First-principles data

## orthorhombic CsSnBr3
r²SCAN+rVV10, averaged at 300 K results
avg. m_h*: 0.11 m₀

## tetragonal Ba2SiP4 [I-42d, No. 122]
r²SCAN+rVV10, averaged at 300 K results
avg. m_h*: 0.93 m₀

## defect chalcopyrite HgAl2Se4
a calculation of effective masses (r²SCAN on HSE06's structure, without spin-orbit coupling) results
avg. m_h*: 1.63 m₀
DOS effective mass of electrons m_de: 0.21 m₀
lightest principal electron mass: 0.18 m₀
m*_e along the heaviest axis: 0.32 m₀
splitting between the lowest and next conduction bands at the conduction band minimum: 1.69 eV
hole density-of-states effective mass: 7.01 m₀

## orthorhombic TlAgS [Pnma, No. 62]
r²SCAN, averaged at 300 K results
avg. m_h*: 0.70 m₀

## orthorhombic InTeI [Cmc2_1, No. 36]
r²SCAN, averaged at 300 K results
avg. m_h*: 0.61 m₀

## SnS [Ama2]
r²SCAN, averaged at 300 K results
avg. m_h*: 0.16 m₀
measured: SnS (orthorhombic, Pnma): hole mass = 0.95 m_e (density-of-states)

## rhombohedral ordered Mg0.5Cd0.5O [R-3m, No. 166]
r²SCAN, averaged at 300 K results
avg. m_h*: 1.343 m₀

## tetragonal Ag2Cd5In4Se12 [I-4, No. 82]
r²SCAN+rVV10, averaged at 300 K results
avg. m_h*: 0.95 m₀

## trigonal Bi2S2BrCl [P3m1, No. 156]
r²SCAN+D4, averaged at 300 K results
avg. m_h*: 2.41 m₀

## trigonal Rb2O [P-3m1, No. 164]
r²SCAN, averaged at 300 K results
avg. m_h*: 7.05 m₀

## orthorhombic HfSnTe4 [Cmc2_1, No. 36]
a calculation of effective masses (r²SCAN on HSE06+D3's structure, without spin-orbit coupling) results
avg. m_h*: 0.44 m₀
DOS effective mass of electrons m_de: 0.71 m₀
lightest principal electron mass: 0.31 m₀
m*_e along the heaviest axis: 0.60 m₀
splitting between the lowest and next conduction bands at the conduction band minimum: 0.48 eV
hole density-of-states effective mass: 0.68 m₀

## BiSbOS2 [P4/nmm]
r²SCAN+rVV10, averaged at 300 K results
avg. m_h*: 0.06 m₀

## cubic Sb2O3 [Fd-3m, No. 227]
r²SCAN, averaged at 300 K results
avg. m_h*: 4.38 m₀

## cubic In3Cr5O12 [I2_13, No. 199]
r²SCAN+U, averaged at 300 K results
avg. m_h*: 24.35 m₀

## trigonal InGaHfS5 [P-3m1, No. 164]
r²SCAN+rVV10, averaged at 300 K results
avg. m_h*: 2.54 m₀

## orthorhombic HgCd2F6 [Immm, No. 71]
r²SCAN+rVV10, averaged at 300 K results
avg. m_h*: 5.20 m₀

## monoclinic CuTe2Br [P2_1/c, No. 14]
a calculation of effective masses (r²SCAN on HSE06+D3's structure, without spin-orbit coupling) results
avg. m_h*: 1.53 m₀
DOS effective mass of electrons m_de: 1.19 m₀
lightest principal electron mass: 0.62 m₀
m*_e along the heaviest axis: 2.20 m₀
splitting between the lowest and next conduction bands at the conduction band minimum: 0.83 eV
hole density-of-states effective mass: 5.12 m₀

## LiBa2CuH6 [Fm-3m]
a calculation of effective masses (r²SCAN on HSE06's structure, without spin-orbit coupling) results
avg. m_h*: 0.33 m₀
DOS effective mass of electrons m_de: 0.52 m₀
lightest principal electron mass: 0.50 m₀
m*_e along the heaviest axis: 0.50 m₀
splitting between the lowest and next conduction bands at the conduction band minimum: 3.15 eV
hole density-of-states effective mass: 0.68 m₀

## CuSiBO4 [I-4]
r²SCAN, averaged at 300 K results
avg. m_h*: 12.26 m₀

## tetragonal Hg5As2I4 [I-4, No. 82]
r²SCAN+rVV10, averaged at 300 K results
avg. m_h*: 1.48 m₀

## rhombohedral Ga2Se3 [R3m, No. 160]
r²SCAN+rVV10, averaged at 300 K results
avg. m_h*: 0.60 m₀

## Li6BAs3 [R-3c]
r²SCAN+D4, averaged at 300 K results
avg. m_h*: 0.98 m₀